We ran DFT (r2SCAN) on Hg3SeS2 (C2, No. 5) (carriers: holes, per-atom: 0.05) and found that its superconducting critical temperature Tc at a hole concentration of 0.05 per atom in r2SCAN is 0.0 K, its r2SCAN superconducting transition temperature from anisotropic theory with 0.05 holes per atom is 0.0 K, its r2SCAN electron-phonon coupling constant λ at a doping of 0.05 holes per atom is 0.18 and its logarithmic average phonon frequency ω_log at 0.05 holes per atom in r2SCAN is 5.2 meV.